First-principles data

[dielectric-dependent PBE0] amorphous Tb0.6Si0.4O1.7 on 4H-SiC (remark: a learned potential made the glass; 4f levels left out): computed insulator band gap = 6.613 eV
[DFT (r2SCAN)] RbHoP4O12 (P21/c): m* of holes at 5° from the a-axis = 21 m_e, m*h,b = 34 m_e
[hybrid DFT (HSE06)] tetragonal Ir₆Ti₂B (P4/mmm, tetragonal), Pd on the Ir site (PdIr) (13-fold site), sublattice concentration 1/24 (remark: doubtful: it includes the strain energy of another functional's geometry): ΔE_sub = 0.50 eV
[r²SCAN+U] monoclinic V₃PbCs₂F₁₂ (C2/m, monoclinic): distance to the convex hull = 5 meV atom⁻¹, volumetric mass density = 4.68 g cm⁻³, E_form (SOC) = -3.071 eV per atom